Calculated properties

## RbBe$_{2}$AlF$_{8}$ [No. 147]
r2SCAN results
unit-cell volume: 161.0 Å³
number of formula units Z: 1

## LuAsS$_{4}$ [No. 141]
r2SCAN results
unit-cell volume (Z = 4): 572.3 Å³

## Hf$_{6}$Mo$_{3}$TlIn$_{2}$ [No. 65]
r2SCAN results
unit-cell volume (24 atoms): 480.9 Å³

## AgC [No. 194]
SevenNet-0 (machine-learned potential) results
unit-cell volume (4 atoms): 59.19 Å³

## Ta$_{2}$Co [No. 140]
r2SCAN results
unit-cell volume: 183.5 Å³
number of atoms in the cell: 12
volume per atom: 15.29 Å³

## La$_{4}$MgNi [No. 216]
PBEsol results
unit-cell volume: 2755 Å³
number of atoms in the cell: 96

## CaAl$_{2}$Si$_{2}$ [No. 164]
PBEsol results
unit-cell volume (5 atoms): 103.0 Å³

## Ag$_{10}$Te$_{4}$SeS [No. 5]
PET-OMAD-S (machine-learned potential) results
unit-cell volume (32 atoms): 784.4 Å³

## 2H-WSe$_{2}$
GFN1-xTB (tight binding) results
unit-cell volume (6 atoms): 113.1 Å³

## Al$_{6}$PAs$_{5}$ [No. 146]
r2SCAN results
unit-cell volume (hexagonal axes): 808.1 Å³
number of formula units Z: 3

## Cs$_{2}$LiIr(CN)$_{6}$ [No. 225]
r2SCAN+rVV10 results
unit-cell volume: 1202 Å³
number of atoms in the cell: 64
volume per atom: 18.78 Å³

## SbCl$_{3}$ [No. 176]
r2SCAN results
unit-cell volume: 236.2 Å³
number of atoms in the cell: 8

## chalcopyrite AgInTe$_{2}$
PET-OMAD-S (machine-learned potential) results
unit-cell volume: 530.5 Å³
number of formula units Z: 4

## LiVCl$_{4}$ [No. 13]
r2SCAN+rVV10 results
unit-cell volume: 251.0 Å³
number of formula units Z: 2
volume per atom: 20.92 Å³

## Ba$_{4}$ZnGa [No. 123]
r2SCAN+rVV10 results
unit-cell volume: 256.3 Å³
number of formula units Z: 1
volume per atom: 42.72 Å³

## Gd2Ni2O5 [Pnnm]
r2SCAN+U results
unit-cell volume (Z = 4): 434.9 Å³
volume per atom: 12.08 Å³